Simulation summary

Within r2SCAN+rVV10, Rb4AuBr7 in C2/m is found to have an energy above the convex hull of 69 meV atom⁻¹, an energy of cohesion of 2.81 eV atom⁻¹, a DOS at the Fermi level of 0.06 per eV per atom, a bare Sommerfeld coefficient of 1.8 mJ/(mol K²), a theoretical density of 4.06 g/cm^3 and a formation energy per atom including spin-orbit coupling of -1.347 eV atom⁻¹.

Within PET-OMAD-S (machine-learned potential), GaAs in P63/mmc is found to have a frequency of the lowest Γ-point optical mode (negative values denote imaginary frequencies) of 87.94 cm-1, a directionally averaged linear coefficient of thermal expansion (CTE) at 300 K of 11.70 10⁻⁶/K, an α⊥c(300 K) of 2.614 10⁻⁶/K, a linear thermal expansivity along c at 300 K of 29.88 10⁻⁶/K, a Grüneisen γ(300 K) of 1.238 and a heat capacity at constant pressure (300 K) of 49.16 J/(mol K). When GaAs (F-43m) is measured, the linear thermal expansion coefficient is 6 10⁻⁶/K (approximate), the linear thermal expansion coefficient is 6 10⁻⁶/K (298 K), the linear thermal expansion coefficient is 5.73 10⁻⁶/K (300 K) and the Grüneisen parameter is 0.75 (high-temperature value, thermal expansion). When GaAs (cubic, F-43m) is measured, the heat capacity is 50 J/(mol K).

MgScRh in P-62m was studied in PBEsol+DMFT, where its Sommerfeld coefficient γ equals 4.347 mJ/(mol K²).

ordered AlAs0.5Sb0.5 in R-3m was studied in DFT (PBEsol), where its entropy at 298.15 K equals 72.56 J/(mol K).

RuAl4 in Cm was studied in r2SCAN meta-GGA, where its energy above the convex hull equals 47 meV atom⁻¹, its energy of cohesion equals 4.57 eV atom⁻¹, its DOS at the Fermi level equals 0.33 per eV per atom, its bare Sommerfeld coefficient equals 3.90 mJ/(mol K²) and its theoretical density equals 4.66 g/cm^3.

Within r2SCAN meta-GGA, Sc11Ru4 in Fm-3m is found to have a phonon entropy Sph(50 K) of 54 J/(mol K), a phonon entropy Sph(100 K) of 171 J/(mol K), a phonon entropy Sph(200 K) of 370 J/(mol K), a phonon entropy Sph(298 K) of 507 J/(mol K), a phonon entropy Sph(600 K) of 759 J/(mol K) and a phonon entropy Sph(1000 K) of 950 J/(mol K).

Within PBEsol+DMFT, SrCo3Al2 in P6/mmm is found to have a Sommerfeld coefficient γ of 67.08 mJ/(mol K²).

ordered Hf1.5Ti0.5Fe in Amm2 (on the lattice of Hf3TiRu2) was studied in PBEsol+DMFT, where its Sommerfeld coefficient γ equals 14.889 mJ/(mol K²).